DFT results

| crystal | space group | case | functional | coefficient of the T-linear term in the electronic heat capacity [mJ/(mol K²)] |
|---|---|---|---|---|
| tetragonal V1 W2 | I4/mmm, no. 139 | [001], [110] shear strain component = +3% | PBEsol+DMFT | 3.429 |
| TaNb5Te8 | Pm | - | PBEsol+DMFT | 22.22 |
| tetragonal Co2 In1 S2 | I4/mmm, no. 139 | - | PBEsol+DMFT | 28.280 |
| cubic N1 Ni3 Sn1 | Pm3̄m, no. 221 | (111) in-plane biaxial strain of -1.5% | PBEsol+DMFT | 10.310 |
| B19 TiAu | Pmma | - | PBEsol+DMFT | 15.474 |
| tetragonal Co4 Nb1 Ti5 | P4/mmm, no. 123 | external pressure of 9 GPa | PBEsol+DMFT | 40.00 |
| FeRu6Zn | P4/mmm | - | PBEsol+DMFT | 29.160 |
| B2 HfNi | - | - | PBEsol+DMFT | 4.450 |
| tetragonal O6 Ru1 Sr2 Ti1 | P4/mmm, no. 123 | - | PBEsol+DMFT | 29.21 |
| CrRh3 | Pm-3m | +2% biaxial strain in the (001) plane | PBEsol+DMFT | 33.496 |
| tetragonal Ge2 La1 Ni1 Sn1 | I4mm, no. 107 | - | PBEsol+DMFT | 2.920 |
| orthorhombic Co1 Mn3 | Pmmm, no. 47 | - | PBEsol+DMFT | 25.656 |